crystal; symmetry; system; functional; result
Cu2Nd4O7; C2/m, no. 12; mobile electrons; HSE06; "max. power factor/τ (Seebeck magnitude ≥ 100 μV/K, T = 300 K) 3.0 ×10¹⁰ W/(m K² s); max. power factor/τ (Seebeck magnitude ≥ 100 μV/K, T = 600 K) 23 ×10¹⁰ W/(m K² s)"
YPtGa; Pnma; -; Eliashberg theory (on r2SCAN's linear response, with PBEsol's spin-orbit correction); "electronic heat capacity coefficient calculated with r2SCAN, after any correction for spin-orbit interaction 5.29 mJ/(mol K²); superconducting transition temperature from anisotropic Eliashberg theory in r2SCAN, including any correction for spin-orbit coupling 0.6 K; electron-phonon coupling strength from r²SCAN with any correction for spin-orbit interaction 0.48; r2SCAN superconducting transition temperature from isotropic Eliashberg theory including any spin-orbit correction 0.6 K; r2SCAN London penetration depth λ_L in the clean limit, including any SOC correction 65 nm; r2SCAN superconducting coherence length in the clean limit, including any spin-orbit correction 672 nm"